crystal; space group; method; density of states at the Fermi level [per eV per atom]
MnAu3Te4; P-43m, No. 215; r2SCAN+rVV10; 0.43
BaCu5Ga7; Imm2, No. 44; r²SCAN; 0.27
Sr3MgAu3; C2/m, No. 12; r²SCAN; 0.47
Zr6FeS2; Pnnm, No. 58; r²SCAN; 0.71
Hf5Rh3; P4/mmm; r²SCAN; 0.66
Ba3Pt2Ag3; Cmcm; r²SCAN; 0.27
Mg2Cu2Ga3; C2/m; r²SCAN; 0.24
Nb4W2Ga3C3; C2/c; r²SCAN; 0.39
V4CoRh4; I4/mmm, No. 139; r²SCAN; 0.89
Mg4NiGa3; Pmm2, No. 25; r²SCAN; 0.31
VWRu; P4/nmm; r²SCAN; 0.59
BaPd3Sn2; P6/mmm, No. 191; r²SCAN; 0.64
Mg4TiNb3N8; R-3m, No. 166; r²SCAN; 0.27
Rh2PdIn4; I4/mmm, No. 139; r²SCAN; 0.40
CaYMg2; P4/mmm, No. 123; r²SCAN; 0.61
Sr3Pt2Ga4; C2/m, No. 12; r²SCAN; 0.53